## amorphous zirconia–largely disordered IrZr interface, interfacial oxygen 4.5 nm⁻²
r2SCAN with HSE06 band edges results
remark: a learned potential made the glass; doubtful
E_F − E_v at the interface: 3.985 eV

## amorphous hafnium silicate–crystalline nickel interface, interfacial oxygen 7 nm⁻²
r2SCAN with HSE06 band edges results
remark: a learned potential made the glass; doubtful
E_F − E_v at the interface: 2.398 eV

## crystalline HfC on amorphous HfO2 with 4.5 O/nm² between them
r2SCAN with HSE06 band edges results
remark: a learned potential made the glass; doubtful
E_F − E_v at the interface: 4.432 eV

## La3Ti on amorphous HfO2
r2SCAN with HSE06 band edges results
remark: a learned potential made the glass; doubtful
E_F − E_v at the interface: 4.57 eV

## amorphous TiO2 on GaP
r2SCAN with hybrid band edges results
remark: a learned potential made the glass; this method failed its lab check
valence band discontinuity (barrier for holes from GaP into TiO2): 2.441 eV

## amorphous hafnium oxide–trichromium silicide interface
r2SCAN with HSE06 band edges results
remark: a learned potential made the glass; doubtful
E_F − E_v at the interface: 3.894 eV

## amorphous alumina–crystalline Hf3MoN4 interface, interfacial oxygen 7 nm⁻²
r2SCAN with HSE06 band edges results
remark: a learned potential made the glass; doubtful
E_F − E_v at the interface: 2.804 eV

## crystalline ScZrC2 on amorphous HfO2 with 2 O/nm² between them
r2SCAN with HSE06 band edges results
remark: a learned potential made the glass; doubtful
E_F − E_v at the interface: 4.536 eV

## amorphous Al0.8Zn0.2O1.4 on GaN
r2SCAN with hybrid band edges results
remark: a learned potential made the glass
valence band discontinuity (barrier for holes from GaN into Al0.8Zn0.2O1.4): 1.344 eV

## amorphous Tb0.9Hf0.1O1.55 on GaN
r2SCAN with hybrid band edges results
remark: a learned potential made the glass; 4f levels left out
valence band discontinuity (barrier for holes from GaN into Tb0.9Hf0.1O1.55): 1.36 eV

## amorphous hafnium silicate–crystalline Ta3ScN4 interface, interfacial oxygen 4.5 nm⁻²
r2SCAN with HSE06 band edges results
remark: a learned potential made the glass; doubtful
E_F − E_v at the interface: 3.646 eV

## amorphous silica–AlRu interface
r2SCAN with HSE06 band edges results
remark: a learned potential made the glass; doubtful
E_F − E_v at the interface: 5.245 eV